compound, symmetry, system, theory, electronic DOS in a window of about ±0.2 eV centered on the Fermi energy [states/eV per atom]
InBAs2, P3m1, on the lattice of InBP2, r²SCAN, 0.163
ZrTiSe2Te2, P3m1, -0.5% uniaxial strain along [11-20], OFR2, 0.309